r2SCAN meta-GGA predicts that a (061) slab of yttrium disilicide [#65] has a vacuum work function of 4.44 eV. Experiment gives YSi2 (phase not stated) a work function of 3 eV.
r2SCAN meta-GGA gives a (011) slab of Ca2CuInRh [#44] (top layer Cu, then Ca) a vacuum work function of 3.05 eV.
r2SCAN meta-GGA gives a (112) slab of AlCu3Se4 [#121] (top layer Cu3Al, then 4 Se) a vacuum work function of 5.34 eV.
r2SCAN meta-GGA gives a (0001) slab of Ga4LaPd6 [#187] (top layer Pd3Ga3, then LaPd3Ga) a vacuum work function of 4.67 eV.
DFT (PBEsol) gives a (100) slab of ScSnSr [#129] (7.2 Å thick) a vacuum work function of 3.24 eV.
r2SCAN meta-GGA gives a (011) slab of CaGaIr2La [#44] (top layer a half-occupied layer of Ga, then Ir and Ca) a vacuum work function of 3.64 eV.
r2SCAN meta-GGA predicts that a (001) slab of B2NiTa [#62] (top layer B, then Ta) has a vacuum work function of 4.86 eV.
HSE06 hybrid DFT predicts that the (010) surface of PtNi3 [C2/m] (7.8 Å film) (remark: doubtful) has a vacuum work function of 4.40 eV.
r2SCAN meta-GGA gives a (211) slab of manganese [#217] (top layer 6 Mn, then 2 Mn) a vacuum work function of 3.95 eV. In the lab, Mn (I-43m) shows a work function of 4.1 eV (photoelectric).
r2SCAN meta-GGA gives a (10-10) slab of Al9BaIr [#194] (top layer Al, then 4 Al) a vacuum work function of 4.02 eV.
r2SCAN meta-GGA gives a (010) slab of Co3W [#59] (top layer WCo, then 2 Co) a vacuum work function of 4.37 eV.
HSE06 hybrid DFT gives a (001) slab of NbPRu [#62] (14.3 Å thick) a vacuum work function of 3.92 eV.